First-principles data

r2SCAN gives orthorhombic GaHfW (Pmmn, orthorhombic) a plasma energy ħω_p of 4.49 eV, a r.m.s. Fermi speed of 6.03 ×10⁵ m/s, a resistivity–mean free path product (ρλ) of 15.2 ×10⁻¹⁶ Ω m², a lowest plasma frequency ωp of 3.43 eV, a maximum plasma frequency of 5.35 eV and a ρλ product along the best axis of 10.9 ×10⁻¹⁶ Ω m².
r²SCAN+rVV10 gives monoclinic RhRuSb6 (C2/m, monoclinic) a plasma energy ħω_p of 1.77 eV, a r.m.s. Fermi speed of 2.65 ×10⁵ m/s, a resistivity–mean free path product (ρλ) of 48.4 ×10⁻¹⁶ Ω m², a lowest plasma frequency ωp of 1.70 eV, a maximum plasma frequency of 1.85 eV and a ρλ product along the best axis of 44.4 ×10⁻¹⁶ Ω m².
r2SCAN predicts that tetragonal As2NbRuSr (I-4m2, tetragonal) has a plasma energy ħω_p of 2.66 eV, a r.m.s. Fermi speed of 3.60 ×10⁵ m/s, a resistivity–mean free path product (ρλ) of 26.4 ×10⁻¹⁶ Ω m², a lowest plasma frequency ωp of 1.05 eV, a maximum plasma frequency of 3.17 eV and a ρλ product along the best axis of 18.9 ×10⁻¹⁶ Ω m².
r2SCAN predicts that orthorhombic GaNi5P2 (Immm, orthorhombic) has a plasma energy ħω_p of 4.56 eV, a r.m.s. Fermi speed of 4.14 ×10⁵ m/s, a resistivity–mean free path product (ρλ) of 10.7 ×10⁻¹⁶ Ω m², a lowest plasma frequency ωp of 3.88 eV, a maximum plasma frequency of 5.34 eV and a ρλ product along the best axis of 8.28 ×10⁻¹⁶ Ω m².